{"compound": "WIr/BeTe(001) interface", "method": "DFT (r2SCAN)", "energy per unit interface area [J/m^2]": 1.76}
{"compound": "La2PbTe", "space_group": "No. 123", "method": "hybrid DFT (HSE06)", "calculated band gap including spin-orbit coupling [eV]": 0.00}
{"compound": "Ag3InCu2Sn2", "space_group": "No. 38", "method": "DFT-LDA", "calculated band gap [eV]": 0.00}
{"compound": "Ti6CuBi2", "space_group": "No. 189", "method": "DFT (r2SCAN)", "E_form [eV/atom]": -0.17}
{"compound": "Na5CoO2Se", "space_group": "No. 123", "method": "DFT (r2SCAN)", "antiferromagnetic ordering temperature [K]": 11, "magnetic transition temperature from mean-field theory (MFT) [K]": 29, "Curie–Weiss temperature [K]": -37, "magnon band width [meV]": 7.5, "maximum magnon propagation speed [km s⁻¹]": 3.7}
{"compound": "Li2PbRuF8", "space_group": "C2/m", "method": "DFT (r2SCAN)", "valence-band hole effective mass at an angle of 5° to c [m_0]": 11, "hole effective mass at 5 degrees from the direction perpendicular to the bc plane [m_0]": 26, "b-axis hole mass mh,b [m_0]": 27}
{"compound": "MgWF6", "space_group": "No. 148", "method": "r²SCAN+U", "specific heat cv at 298 K [J g⁻¹ K⁻¹]": 0.516}
{"compound": "Sc2MgRh3", "space_group": "P4/mmm", "method": "DFT (r2SCAN)", "elastic stiffness C11 [GPa]": 241, "elastic stiffness C12 [GPa]": 95.7, "elastic stiffness C13 [GPa]": 89.5, "elastic stiffness C33 [GPa]": 236, "elastic stiffness C44 [GPa]": 60.0, "elastic stiffness C66 [GPa]": 66.6}
{"compound": "CsK2Mg3H9", "space_group": "No. 166", "method": "DFT (r2SCAN)", "cesium electric field gradient (Vzz) [×10²¹ V/m²]": 0.79, "EFG asymmetry parameter η at the Cs site": 0.00, "abs(CQ) for Cs [MHz]": 0.065, "highest nuclear quadrupole resonance frequency of cesium [MHz]": 0.014, "potassium electric field gradient (Vzz) [×10²¹ V/m²]": 0.57, "EFG asymmetry parameter η at the K site": 0.00}
{"compound": "Nb2Cr3Mo", "space_group": "No. 166", "system": "under biaxial strain of +1% in the (0001) plane", "method": "hybrid DFT (HSE06)", "remark": "without LO-TO splitting", "maximum zone-center phonon frequency (no LO-TO splitting) [1/cm]": 393}
{"compound": "Nb4SbS8", "space_group": "No. 194", "method": "DFT (r2SCAN)", "Nb 4d PDOS at EF (states/eV/Nb atom)": 0.73, "Sb 5s PDOS at EF (states/eV/Sb atom)": 0.010, "Sb 5p PDOS at EF (states/eV/Sb atom)": 0.13, "S 3p PDOS at EF (states/eV/S atom)": 0.078}
{"compound": "CaPd2Zn3", "space_group": "No. 191", "method": "DFT (r2SCAN)", "width of the hyperbolic region [eV]": 0.00, "average interband ε₂ between 800 and 2500 nm": 31}